Computed values

Within DFT-r2SCAN, Sc₆Sn₂As in P6̄2m is found to have a formation energy per atom of -0.79 eV atom⁻¹. NiPdSn₈ in C222 was studied in DFT-r2SCAN, where its formation energy per atom equals -0.08 eV atom⁻¹.